Calculated properties

* PdTe2 (Cmce): r2SCAN+rVV10 absorption cross section per unit volume of a small sphere in water from 400 to 700 nm 16 μm²/μm³, absorption cross section per unit volume of a small sphere in water from 700 to 1350 nm 4.1 μm²/μm³
* Ca3Hf2P6Zr (C2/m): DFT-r2SCAN formation enthalpy -1.46 eV per atom
* N2Se2Sr5 (C2/m): DFT-HSE06 clamped-ion dielectric permittivity ε(∞) 5.10, RI 2.26, n_max − n_min 0.042, below-bandgap Fresnel reflectance 0.149, αel 32.3 Å³ per formula unit
* Ge2Pt3 (Cmcm): DFT-r2SCAN average Bader volume per Pt atom 18.5 Å^3, average Bader volume per Ge atom 12.8 Å^3
* As3La6Sb2Se (C2/m): r2SCAN+rVV10 formation enthalpy -1.82 eV per atom
* Ta5W (Cmmm), (010) face, 20.8 Å film: BEEF-vdW mean density of states in a window of roughly ±0.2 eV centred on EF 1.165 states/eV per atom
* CaPt2GaAl (I-4m2): DFT-r2SCAN volume 18.8 A^3/atom
* FeO4V-I: r2SCAN+U conduction-band effective mass 23.00 m_e
* B2Ir2NpRh (Cmmm): DFT-r2SCAN electric field gradient asymmetry η at the boron nucleus 0.59
* BNi2Rh (Cmcm): DFT-r2SCAN density of states at the Fermi level 0.84 per eV per atom
* AgF5Mg2 (Cmcm): DFT-r2SCAN C11 176 GPa, C12 55.8 GPa, C13 71.8 GPa, C22 83.1 GPa, C23 45.0 GPa, C33 136 GPa
* stannite-type Cu2S4SnZn: DFT-r2SCAN rms displacement of Cu along c at 298 K 0.125 Å, u_rms of Cu perpendicular to c at 298 K 0.124 Å, rms displacement of Zn along c at 298 K 0.108 Å, u_rms of Zn perpendicular to c at 298 K 0.106 Å, rms displacement of Sn along c at 298 K 0.090 Å, u_rms of Sn perpendicular to c at 298 K 0.091 Å